Calculated properties

r2SCAN gives hexagonal SnMgLa (space group P6$_{3}$/mmc, No. 194) a real part of the dielectric function at 633 nm of 1.8 and a dielectric loss factor ε″ at 633 nm wavelength of 13.
r²SCAN+rVV10 predicts that monoclinic AuSe$_{2}$Br (space group Cm, No. 8) has a real part of the dielectric function at 633 nm of 6.5 and a dielectric loss factor ε″ at 633 nm wavelength of 18.
r2SCAN gives tetragonal In$_{2}$Ni$_{2}$Ba (space group P4/nmm, No. 129) a real part of the dielectric function at 633 nm of -6.4 and a dielectric loss factor ε″ at 633 nm wavelength of 14.
r2SCAN predicts that monoclinic Ga$_{6}$ZnAg$_{5}$ (space group C2/m, No. 12) has a real part of the dielectric function at 633 nm of -28 and a dielectric loss factor ε″ at 633 nm wavelength of 18.
r2SCAN gives A15 SnZr$_{3}$ a real part of the dielectric function at 633 nm of -5.0 and a dielectric loss factor ε″ at 633 nm wavelength of 19.
r2SCAN predicts that monoclinic Mo$_{3}$W$_{4}$ (space group C2/m, No. 12) has a real part of the dielectric function at 633 nm of 5.0 and a dielectric loss factor ε″ at 633 nm wavelength of 29.
r2SCAN gives MnFe2NiN (space group P4/mmm) a real part of the dielectric function at 633 nm of 6.0 and a dielectric loss factor ε″ at 633 nm wavelength of 15.
r2SCAN gives orthorhombic Al$_{2}$IrY (space group Cmcm, No. 63) a real part of the dielectric function at 633 nm of -2.1 and a dielectric loss factor ε″ at 633 nm wavelength of 19.
r2SCAN predicts that PtBiAs (space group P213) has a real part of the dielectric function at 633 nm of 11 and a dielectric loss factor ε″ at 633 nm wavelength of 32.
r2SCAN predicts that Ca3Ni6IrB2 (space group R-3m) has a real part of the dielectric function at 633 nm of -6.1 and a dielectric loss factor ε″ at 633 nm wavelength of 17.
r2SCAN predicts that tetragonal Ga$_{3}$CuY (space group I$\bar{4}$m2, No. 119) has a real part of the dielectric function at 633 nm of 0.62 and a dielectric loss factor ε″ at 633 nm wavelength of 22.
r2SCAN gives rhombohedral ordered Y$_{2}$Ge$_{0.25}$Si$_{0.75}$Se (space group R$\bar{3}$m, No. 166) a real part of the dielectric function at 633 nm of 4.6 and a dielectric loss factor ε″ at 633 nm wavelength of 10.
r2SCAN gives orthorhombic AlZnAg$_{5}$ (space group Cmcm, No. 63) a real part of the dielectric function at 633 nm of -15 and a dielectric loss factor ε″ at 633 nm wavelength of 15.
r2SCAN predicts that hexagonal AlTa$_{2}$Hf$_{2}$C$_{3}$ (space group P6$_{3}$/mmc, No. 194) has a real part of the dielectric function at 633 nm of 3.7 and a dielectric loss factor ε″ at 633 nm wavelength of 24.
r2SCAN predicts that orthorhombic AlIn$_{2}$Pd$_{3}$Zr$_{3}$ (space group Amm2, No. 38) has a real part of the dielectric function at 633 nm of 2.8 and a dielectric loss factor ε″ at 633 nm wavelength of 30.
r2SCAN predicts that orthorhombic Cu$_{2}$Rh$_{2}$La$_{3}$Si$_{4}$ (space group Immm, No. 71) has a real part of the dielectric function at 633 nm of -2.4 and a dielectric loss factor ε″ at 633 nm wavelength of 14.
r2SCAN predicts that tetragonal AuPdYbSi$_{2}$ (space group I$\bar{4}$m2, No. 119) has a real part of the dielectric function at 633 nm of -4.4 and a dielectric loss factor ε″ at 633 nm wavelength of 10.
r2SCAN gives orthorhombic AuAgLa$_{4}$N (space group Cmcm, No. 63) a real part of the dielectric function at 633 nm of -2.7 and a dielectric loss factor ε″ at 633 nm wavelength of 16.
r2SCAN predicts that orthorhombic Zn$_{4}$Cu$_{4}$La$_{3}$ (space group Immm, No. 71) has a real part of the dielectric function at 633 nm of -10 and a dielectric loss factor ε″ at 633 nm wavelength of 10.
r2SCAN gives Y2AgZn7 (space group P-4m2) a real part of the dielectric function at 633 nm of -11 and a dielectric loss factor ε″ at 633 nm wavelength of 8.3.
r2SCAN gives Fe5NiSi2 (space group P-4m2) a real part of the dielectric function at 633 nm of -1.1 and a dielectric loss factor ε″ at 633 nm wavelength of 22.
r2SCAN gives orthorhombic ordered Sr$_{0.5}$Ca$_{0.5}$Ga$_{2}$ (space group Immm, No. 71) a real part of the dielectric function at 633 nm of -0.31 and a dielectric loss factor ε″ at 633 nm wavelength of 20.
r2SCAN predicts that Mg3NiGa3 (space group C2/m) has a real part of the dielectric function at 633 nm of -5.7 and a dielectric loss factor ε″ at 633 nm wavelength of 17.
r2SCAN predicts that orthorhombic Pd$_{2}$CuSe$_{2}$ (space group Ibam, No. 72) has a real part of the dielectric function at 633 nm of -3.7 and a dielectric loss factor ε″ at 633 nm wavelength of 12.